First-principles data

Rb2NiSe3 in C2/m was studied in DFT (r2SCAN), where its unit cell volume equals 741.8 Å³ and its number of formula units Z equals 4.